Crystal, Space group, Case, Method, Remark, Result
monoclinic LaNb3O9, C2, -, DFT (r2SCAN), signs depend on the cell's orientation, d22 coefficient for second-harmonic generation -15.2 pm/V; d23 coefficient for second-harmonic generation -6.26 pm/V; d16 coefficient for second-harmonic generation -4.61 pm/V; d14 coefficient for second-harmonic generation -0.61 pm/V
A15 Cr3Si, -, -, DFT (r2SCAN), -, cohesive energy (E_c) 3.93 eV/atom
orthorhombic In, Cmce, -, DFT (r2SCAN), -, resistivity–mean free path product along the worst axis 62.5 ×10⁻¹⁶ Ω m²
Mn4PtPd2Ni3, P4mm, -, PBEsol+DMFT, -, maximum PM-phase persistent d-shell moment 3.771 μ_B; instantaneous d-shell moment (maximum over sites) 3.884 μ_B
rhombohedral Mn3Sn2S2, R-3m, -, DFT (r2SCAN), -, magnitude of m_s(Mn) with SOC 3.41 μ_B; magnitude of m_s(Sn) with SOC 0.19 μ_B; total m_s (with SOC) 10.11 μB per formula unit
monoclinic Cu3TaTeSe2S, Cm, free carriers (electrons), r2SCAN + spin-orbit coupling, -, peak relaxation-time-normalized power factor at 300 K 15 ×10¹⁰ W/(m K² s); peak relaxation-time-normalized power factor at 600 K 28 ×10¹⁰ W/(m K² s); peak relaxation-time-normalized power factor at 900 K 33 ×10¹⁰ W/(m K² s)
tetragonal MgScAlTe4, I-4, uniaxial strain ε = -1% along [110], GLLB-SC, -, average electron effective mass 0.56 m0
orthorhombic Pr2Ta3O8Se2, Pnnm, -, DFT (r2SCAN), -, 4p-projected electron count per Se site in the occupied bands 4.6; band center ε_4p − E_VBM of occupied Se states -2.82 eV
tetragonal Co3Al2Si, P4/mmm, -, DFT (r2SCAN), -, V_zz at the Al nucleus 0.35 ×10²¹ V/m²; η_Q(Al) 0.00; abs(C_Q) for Al 1.22 MHz; highest Al NQR frequency 0.367 MHz; V_zz at the Si nucleus -0.83 ×10²¹ V/m²; η_Q(Si) 0.00
"P4/mmm MnPd(101) on Cmc21 Si2N2O(100), fit 2", -, -, r2SCAN+rVV10 with HSE06 band edges, this method failed a lab check: a barrier's change between two metals on one substrate, electron Schottky barrier 4.06 eV; hole Schottky barrier 2.59 eV
tetragonal Ti3Co2, P4/mmm, -, DFT (r2SCAN), -, DOS at E_F 0.71 per eV per atom
triclinic AsTeS2, P1, -, r2SCAN + spin-orbit coupling, "The undoped crystal's own electrons and holes change the coefficient by 10 μV/K or more up to 10¹⁸ per cm³ at 900 K, and the second set's often at heavier doping and lower temperature too. Those values hang on the gap, and on giving electrons and holes the same relaxation time. r2SCAN usually makes a gap too narrow. HSE06 gives these bands a gap of 1.45 eV", intrinsic thermopower at 600 K with a scattering rate proportional to the density of states -689 μV K⁻¹; intrinsic thermopower at 900 K with a scattering rate proportional to the density of states -496 μV K⁻¹
triclinic Cd8Mg2SeSTe8, P1, under 3 GPa pressure, DFT (r2SCAN), -, average electron effective mass 0.13 m0
trigonal Zr8C3N3S2, P-3m1, -, DFT (r2SCAN), -, "L* (CIELAB colour) 80; colour parameter a* -3; CIELAB b* (+ yellow, − blue) 18; C* 19"
orthorhombic NiAuIn, Imma, uniaxial strain ε = -0.8% along [010], WC, -, V/N 18.1 Å^3/atom
Fm-3m Au(110) on Fm-3m HfO2(110), -, -, r2SCAN+rVV10, this method failed a lab check: work of separation, ideal work of separation 1.04 J m-2
tetragonal ScTaAg, P4/nmm, -, DFT (r2SCAN), -, Fermi-level DOS projected onto Sc 3d orbitals (per eV per Sc atom) 0.69; Fermi-level DOS projected onto Ta 5d orbitals (per eV per Ta atom) 0.63; Fermi-level DOS projected onto Ag 4d orbitals (per eV per Ag atom) 0.025
monoclinic Al5N2PSbAs, Cm, -, DFT (r2SCAN), -, "near-Fermi-level density of states (DOS, window half-width ≈ 0.4 eV) 0.156 states/eV per atom"
orthorhombic Ba2OF2, Ibam, -, DFT (r2SCAN), -, distance to the convex hull 96 meV per atom; cohesive energy (E_coh) 5.25 eV/atom; density 4.93 g cm⁻³
MoP, P-6m2, +1.2% shear strain between [11-20] and [0001], hybrid DFT (HSE06), -, "near-Fermi-level density of states (DOS, window half-width ≈ 0.2 eV) 0.288 states/eV per atom; Fermi velocity averaged over the Fermi surface 7.879 10⁵ m/s; E_strained − E_unstrained 1.213 meV per atom; stress in shear 2.303 GPa"
"Al2O3 covered by largely disordered Au3Re, with 4.5 O/nm² at the interface", -, -, r2SCAN with HSE06 band edges, a learned potential made the glass; doubtful, hole Schottky barrier 2.087 eV
cubic Sr2MgSn, Fm-3m, "(110) face, 8.5-Å-thick slab", HISS, -, work function Φ 3.12 eV
rhombohedral BaPb3, R-3m, -, DFT (r2SCAN), -, C11 52.4 GPa; C12 21.3 GPa; C13 21.4 GPa; C33 57.2 GPa; C44 17.4 GPa; C14 -1.4 GPa
tetragonal BaZn2Al2, I4/mmm, -, DFT (r2SCAN), -, V_zz at the Ba nucleus 3.07 ×10²¹ V/m²; η_Q(Ba) 0.00; abs(C_Q) for Ba 17.5 MHz; highest Ba NQR frequency 8.75 MHz; V_zz at the Zn nucleus -2.21 ×10²¹ V/m²; η_Q(Zn) 0.00